Calculated properties

With r2SCAN, we obtain for tetragonal MgCd2HgS4 (#121) (-0.5% biaxial strain in the (001) plane) a lowest optical phonon at the zone centre (negative if imaginary) of 41.28 cm⁻¹, a mean electronic relative permittivity of 5.498 and a long-wavelength refractive index (mean over directions) of 2.345. With PBEsol, we obtain for monoclinic K2GeBr4 (#12) (-1% biaxial strain in the (001) plane) a lowest optical phonon at the zone centre (negative if imaginary) of 26.20 cm⁻¹, a mean electronic relative permittivity of 4.146 and a long-wavelength refractive index (mean over directions) of 2.036. Calculations on hexagonal CsZnP (#194) with PBEsol yield a lowest optical phonon at the zone centre (negative if imaginary) of 41.34 cm⁻¹. With r2SCAN, we obtain for RbAgNa2SeS (Imm2) (on the lattice of RbKNa2SeS) a lowest optical phonon at the zone centre (negative if imaginary) of -65.81 cm⁻¹. With r2SCAN, we obtain for AgCuAl2 (I-4m2) a lowest optical phonon at the zone centre (negative if imaginary) of 117.6 cm⁻¹, a resistivity from phonons at 300 K (in the basal plane) of 8.248 μΩ cm, a resistivity from phonons at 300 K (along c) of 10.23 μΩ cm, an electron-phonon coupling constant λ of 0.442 and an electrons' mean free path at 300 K of 10.39 nm. With LDA, we obtain for 1T-vanadium(IV) selenide (#164) (+1.5% shear strain between [1-100] and [11-20]) (remark: doubtful) a lowest optical phonon at the zone centre (negative if imaginary) of 152.7 cm⁻¹. Calculations on A15 Mo3Ir (at 7.5 GPa) with HSE06 yield a lowest optical phonon at the zone centre (negative if imaginary) of 84.50 cm⁻¹. With PBEsol, we obtain for trigonal BaAl2Si2 (#164) a lowest optical phonon at the zone centre (negative if imaginary) of 86.67 cm⁻¹. Calculations on W2AgRh (Pmm2) with HSE06 yield a lowest optical phonon at the zone centre (negative if imaginary) of 67.15 cm⁻¹. Calculations on orthorhombic Sn3SiO8 (#71) with PBEsol yield a lowest optical phonon at the zone centre (negative if imaginary) of 98.49 cm⁻¹, a mean electronic relative permittivity of 4.428, a mean lattice thermal conductivity at 300 K of 16.34 W/(m K), a mean lattice thermal conductivity at 300 K with a single isotope of each element of 16.80 W/(m K) and a long-wavelength refractive index (mean over directions) of 2.104. With r2SCAN, we obtain for MgGeN2 (I-42d) a lowest optical phonon at the zone centre (negative if imaginary) of 258.7 cm⁻¹. With rVV10, we obtain for orthorhombic carbon dioxide (CO2) (#64) (at 0.5 GPa) a lowest optical phonon at the zone centre (negative if imaginary) of 61.90 cm⁻¹. Calculations on monoclinic CdBiSbF8 (#8) with r2SCAN+D3(BJ) yield a lowest optical phonon at the zone centre (negative if imaginary) of 63.90 cm⁻¹. Calculations on tetragonal NbSiAs (#129) (on the lattice of NbSiSb) with optB88-vdW yield a lowest optical phonon at the zone centre (negative if imaginary) of 84.58 cm⁻¹. With r2SCAN, we obtain for tetragonal AlBAs2 (#115) a lowest optical phonon at the zone centre (negative if imaginary) of 132.5 cm⁻¹, a mean lattice thermal conductivity at 300 K of 85.98 W/(m K), a lattice thermal conductivity across the c axis at 300 K of 90.41 W/(m K), a lattice thermal conductivity along the c axis at 300 K of 77.14 W/(m K) and a mean lattice thermal conductivity at 300 K with a single isotope of each element of 87.17 W/(m K). Calculations on tetragonal Au2ZnSnTe4 (#82) (on the lattice of Au2ZnGeTe4) with r2SCAN yield a lowest optical phonon at the zone centre (negative if imaginary) of 11.36 cm⁻¹.